compound & symmetry & functional & remark & result \\
\hline
LiCoTaSe$_{4}$ & R3m, #160 & r2SCAN & - & unit cell volume (hexagonal axes) 400.3 Å³; number of atoms in the cell 21 \\
MgBe$_{3}$SeTe$_{3}$ & Amm2, #38 & PBEsol & - & unit cell volume 375.8 Å³; number of formula units Z 2; volume per atom 23.49 Å³ \\
Al$_{2}$BP$_{3}$ & I$\bar{4}$m2, #119 & PBEsol+D3(BJ) & - & unit cell volume (12 atoms) 202.9 Å³; volume per atom 16.91 Å³ \\
Al$_{4}$N$_{3}$P & Cm, #8 & r2SCAN & - & unit cell volume 201.0 Å³; number of atoms in the cell 16 \\
orthorhombic PdSn & - & PET-OMAD-S (machine-learned potential) & - & unit cell volume (8 atoms) 151.0 Å³ \\
Zn$_{2}$CdTe$_{3}$ & Cmc2$_{1}$, #36 & MACE-MPA-0+D3(BJ) (machine-learned potential) & - & unit cell volume 736.4 Å³; number of atoms in the cell 24 \\
TaMo$_{2}$SiC$_{4}$ & P3m1, #156 & PBEsol & - & unit cell volume 96.60 Å³; number of formula units Z 1 \\
CaAl$_{3}$C$_{2}$N & P6$_{3}$/mmc, #194 & r2SCAN & - & unit cell volume (14 atoms) 169.4 Å³ \\
Si$_{5}$Sn & R32, #155 & PET-MAD-S 1.6 (machine-learned potential) & - & unit cell volume (hexagonal axes, Z = 3) 317.3 Å³ \\
ordered W$_{0.25}$Mo$_{0.75}$S$_{2}$ & P$\bar{6}$m2, #187 & GFN1-xTB (tight binding) & doubtful: it relaxed to a cell whose proportions differ from the given one's by over 8% & unit cell volume 210.7 Å³; number of atoms in the cell 12 \\
boron phosphide & P4$_{2}$/mnm, #136 & r2SCAN & - & unit cell volume 98.48 Å³; number of formula units Z 4 \\
AgIn & Pm$\bar{3}$m, #221 & r2SCAN & - & unit cell volume (2 atoms) 41.44 Å³; volume per atom 20.72 Å³ \\
Pb2ZrSnO6 & Fm-3m & PBEsol & - & unit cell volume (Z = 4) 554.2 Å³ \\
CsKSr$_{2}$STe$_{2}$ & Cm, #8 & PBEsol & - & unit cell volume (14 atoms) 541.4 Å³ \\
rock-salt lanthanum monotelluride & - & LDA & - & unit cell volume 258.1 Å³; number of formula units Z 4 \\
Mg$_{2}$SiSe$_{4}$ & Pnma, #62 & r2SCANh & - & unit cell volume 653.2 Å³; number of formula units Z 4; volume per atom 23.33 Å³ \\
CoNi$_{2}$Si$_{6}$ & P$\bar{3}$m1, #164 & PET-MAD-S 1.6 (machine-learned potential) & - & unit cell volume 114.3 Å³; number of atoms in the cell 9; volume per atom 12.70 Å³ \\
β-quartz GeO2 & P6222 & PBEsol & - & unit cell volume 148.0 Å³; number of formula units Z 3 \\
Na$_{2}$AgAuSe$_{2}$ & P$\bar{6}$m2, #187 & MS0 & - & unit cell volume 136.6 Å³; number of atoms in the cell 6 \\
HfZr$_{2}$VO$_{8}$ & Amm2, #38 & PBEsol & - & unit cell volume 253.7 Å³; number of formula units Z 2 \\
triphosphorus pentanitride & Pbam, #55 & r2SCAN & - & unit cell volume (Z = 2) 145.4 Å³; volume per atom 9.090 Å³ \\
C4H14Al2N2O10P2 & P21/c & r2SCAN+rVV10 & - & unit cell volume 559.6 Å³; number of formula units Z 2 \\
CsRbTe$_{3}$ & Cmc2$_{1}$, #36 & r2SCAN & - & unit cell volume (20 atoms) 891.1 Å³ \\
Ta$_{4}$AlC$_{2}$As & P$\bar{6}$m2, #187 & MACE-MPA-0 (machine-learned potential) & - & unit cell volume 114.3 Å³; number of atoms in the cell 8 \\
Fe$_{7}$Ni & Im$\bar{3}$m, #229 & EAM (force field) & - & unit cell volume 187.3 Å³; number of atoms in the cell 16 \\
KSbO2 & C2/c & BEEF-vdW & - & unit cell volume (16 atoms) 324.7 Å³; volume per atom 20.29 Å³ \\
GaAlBSb$_{3}$ & Cm, #8 & MS0 & - & unit cell volume (Z = 2) 302.2 Å³ \\
CaMg$_{7}$Zn$_{24}$O$_{32}$ & P1, #1 & r2SCANh & - & unit cell volume (64 atoms) 759.7 Å³ \\
potassium chloride & - & MACE-MPA-0 (machine-learned potential) & - & unit cell volume 261.7 Å³; number of formula units Z 4; volume per atom 32.71 Å³ \\
lead zirconate & P2$_{1}$/m, #11 & PBEsol & - & unit cell volume (Z = 2) 136.9 Å³ \\
Hg$_{6}$Se$_{4}$TeS & C222, #21 & SevenNet-l3i5 (machine-learned potential) & - & unit cell volume 747.2 Å³; number of formula units Z 2 \\
MgPb$_{5}$Se$_{3}$Te$_{3}$ & P3m1, #156 & r2SCAN+SOC & - & unit cell volume (12 atoms) 476.0 Å³; volume per atom 39.67 Å³ \\